Calculated properties

Compound & Symmetry & System & Theory & Remark & Result & measured \\
\hline
Lu$_2$Au$_2$In & #127 & - & DFT-r2SCAN & - & calculated density 12.90 g/cc; energy above the convex hull of competing phases -14 meV per atom; cohesive energy of the solid 4.45 eV per atom; D(E$_F$) 0.47 per eV per atom & - \\
Ir6In2SnB3 & P-62m & no spin & DFT-r2SCAN & - & calculated density 14.15 g/cc; cohesive energy of the solid 6.03 eV per atom; D(E$_F$) 0.265 per eV per atom & - \\
ordered GeSe$_{0.5}$S$_{0.5}$ & #11 & - & optB86b-vdW & - & calculated density 4.83 g/cc; energy above the convex hull of competing phases 9 meV per atom & - \\
BaSb$_4$O$_6$ & #123 & - & DFT-r2SCAN & - & calculated density 6.825 g/cc; average nearest-neighbor distance ⟨d$_{NN}$⟩ 2.242 Å; a-axis length 4.504 Å; unit cell dimension c 8.642 Å; average distance from the Sb site to its first coordination shell 2.255 Å & - \\
Sc$_6$FeCu$_5$ & #71 & - & DFT-r2SCAN & - & calculated density 5.31 g/cc & - \\
Zn$_2$VO$_4$ & #74 & - & r²SCAN+rVV10 & - & calculated density 5.58 g/cc; energy above the convex hull of competing phases 19 meV per atom; cohesive energy of the solid 4.90 eV per atom & Zn2VO4 (Fd-3m): density 5200 kg/m³ \\
M-type hexaferrite SrFe$_{12}$O$_{19}$ & - & - & r²SCAN+U & - & calculated density 5.07 g/cc; energy above the convex hull of competing phases 1 meV per atom & density 5.11 g/cm³ (magnetoplumbite (M-type), 298 K, theoretical density from cell dimensions) \\
thulium(III) sulfide (Tm$_2$S$_3$) & #12 & - & DFT-r2SCAN & - & calculated density 5.90 g/cc; energy above the convex hull of competing phases 49 meV per atom & Tm2S3 (phase not stated): density 6.27 g/cm³ (pycnometry) \\
melt-quenched amorphous tin zinc oxide (Zn/(Sn+Zn) = 0.41) & - & - & r²SCAN+rVV10 & a learned potential made the glass & mass density (ρ) 6.37 g/cc & - \\
Ba$_2$BiNiO$_6$ & #225 & - & r²SCAN+U & - & calculated density 7.65 g/cc & - \\
V$_3$CAs & #63 & - & DFT-r2SCAN & - & calculated density 6.65 g/cc; energy above the convex hull of competing phases 23 meV per atom; cohesive energy of the solid 5.50 eV per atom; D(E$_F$) 0.66 per eV per atom & - \\
Ga$_2$Se$_5$ & #87 & - & r²SCAN+rVV10 & - & calculated density 5.21 g/cc; energy above the convex hull of competing phases 39 meV per atom; cohesive energy of the solid 3.25 eV per atom & - \\